Simulation summary

Q: What does SevenNet-l3i5 (machine-learned potential) give for Mn3CP (space group Cmcm) (remark: doubtful: it relaxed to a cell whose proportions differ from the given one's by over 8%)?
A: The volume of the unit cell (Z = 4) is 204.8 Å³.

Q: What does DFT-r2SCAN give for hexagonal Ba3CrN3 (space group P6_3/m)?
A: The unit cell volume is 328.0 Å³ and the number of atoms in the cell is 14.

Task: estimate the rVV10 result for V2CP2 (space group C2/m).
Answer: cell volume (Z = 2) 119.2 Å³

Task: estimate the MEAM (force field) result for L12 MnNi3.
Answer: cell volume V (Z = 1) 45.16 Å³

Q: What does PET-OMat-S (machine-learned potential) give for monoclinic Co5NiCu2 (space group P2/m)?
A: The unit cell volume is 88.63 Å³ and the number of formula units Z is 1.

Task: estimate the rVV10 result for TaNbCS2 (space group C2/m).
Answer: unit cell volume 327.4 Å³ and number of formula units Z 4

Q: What does r²SCAN+rVV10 give for Li2AgSb (space group F-43m)?
A: The volume of the unit cell is 285.3 Å³ and the number of atoms in the cell is 16.

Task: estimate the DFT-r2SCAN result for Rb2ZnGeTe4 (space group I-42m).
Answer: cell volume (Z = 2) 555.6 Å³

Task: estimate the MS-B86bl result for tetragonal Cd5Al3 (space group P4/mmm).
Answer: unit cell volume 160.0 Å³ and number of atoms in the cell 8

Task: estimate the r²SCAN+rVV10 result for monoclinic KAcRh4As4 (space group C2/m).
Answer: conventional cell volume 404.4 Å³ and number of formula units Z 2

Q: What does DFT-PBEsol give for V4Mn7NiGa4 (space group P-43m) (remark: doubtful)?
A: The cell volume is 187.6 Å³ and the number of atoms in the cell is 16.

Task: estimate the r²SCAN+rVV10 result for Ga2S3 (space group Cmc21).
Answer: volume of the unit cell 431.2 Å³, number of formula units Z 4 and volume per atom 21.56 Å³